Simulation summary

r2SCAN+rVV10 with HSE06 band edges predicts that hafnium diselenide (0001) [P3̄m1] covered by scandium disilicate (110) [C2/m] has a band offset VBM(Sc₂Si₂O₇) − VBM(HfSe₂) of -2.33 eV and a band offset CBM(Sc₂Si₂O₇) − CBM(HfSe₂) of 3.06 eV.
r2SCAN+rVV10 with HSE06 band edges predicts that silicon (111) [Fd3̄m] covered by tin dioxide (110) [P4₂/mnm], fit 4 has a band offset VBM(SnO₂) − VBM(Si) of -2.66 eV and a band offset CBM(SnO₂) − CBM(Si) of -0.920 eV.
DFT-HSE06 gives F-43m GaP(110) on F-43m ZnSe(110) a band offset VBM(GaP) − VBM(ZnSe) of 0.39 eV.
r2SCAN+rVV10 with HSE06 band edges gives cadmium sulfide (111)A [F4̄3m] covered by Sb₂TeSe₂ (0001) [R3m] a band offset VBM(Sb₂TeSe₂) − VBM(CdS) of 0.398 eV and a band offset CBM(Sb₂TeSe₂) − CBM(CdS) of -1.21 eV.
r2SCAN+rVV10 with HSE06 band edges predicts that calcium fluoride (111) [Fm3̄m] covered by Bi₂Se₃O₁₀ (110) [C2/c] has a band offset VBM(Bi₂Se₃O₁₀) − VBM(CaF₂) of 2.13 eV and a band offset CBM(Bi₂Se₃O₁₀) − CBM(CaF₂) of -2.67 eV.
r2SCAN+rVV10 predicts that zinc germanium phosphide (100) [I4̄2d] covered by gallium phosphide (100) [F4̄3m], fit 3 (remark: not checked against measurements) has a band offset VBM(GaP) − VBM(ZnGeP₂) of -0.14 eV and a band offset CBM(GaP) − CBM(ZnGeP₂) of 0.24 eV.
r2SCAN+rVV10 with dielectric-dependent hybrid r2SCAN band edges gives gallium antimonide (110) [F4̄3m] covered by zinc tin arsenide (110) [I4̄2d] (remark: not checked against measurements) a band offset VBM(ZnSnAs₂) − VBM(GaSb) of -0.48 eV and a band offset CBM(ZnSnAs₂) − CBM(GaSb) of -0.42 eV.
r2SCAN+rVV10 with HSE06 band edges gives F-43m BP(110) on Fm-3m PbS(100) a band offset VBM(BP) − VBM(PbS) of -0.73 eV.
r2SCAN+rVV10 with HSE06 band edges predicts that gallium antimonide (110) [F4̄3m] covered by strontium nitride bromide (101̄4) [R3̄m] has a band offset VBM(Sr₂NBr) − VBM(GaSb) of -0.98 eV and a band offset CBM(Sr₂NBr) − CBM(GaSb) of 1.28 eV.
r2SCAN+rVV10 with HSE06 band edges predicts that boron nitride (110) [F4̄3m] covered by Ca₃BiN (110) [Pm3̄m] has a band offset VBM(Ca₃BiN) − VBM(BN) of 4.33 eV and a band offset CBM(Ca₃BiN) − CBM(BN) of -0.75 eV.
r2SCAN+rVV10 with HSE06 band edges predicts that HZO (001) [P2₁] [ferroelectric hafnia (100)] covered by GST (0001) [P3̄m1] has a band offset VBM(Ge₂Sb₂Te₅) − VBM(HfZrO₄) of 3.89 eV and a band offset CBM(Ge₂Sb₂Te₅) − CBM(HfZrO₄) of -1.50 eV.
r2SCAN+rVV10 with HSE06 band edges predicts that tungsten disulfide (0001) [P6₃/mmc] covered by cadmium selenide (101̄0) [P6₃mc] has a band offset VBM(CdSe) − VBM(WS₂) of -0.60 eV and a band offset CBM(CdSe) − CBM(WS₂) of -0.65 eV.